vdW-DF2 gives GaNiPdHf (F-43m) a computed band gap of 0.00 eV.